DFT results

According to r2SCAN meta-GGA, HoSe (holmium monoselenide) in I4/mmm, no. 139 has a computed band gap of 0.00 eV.